First-principles data

Q: What does r²SCAN+rVV10 give for ZnCr2O2Cl4 (P21/c)?
A: The volume of the unit cell is 330.1 Å³, the number of atoms in the cell is 18 and the volume per atom is 18.34 Å³.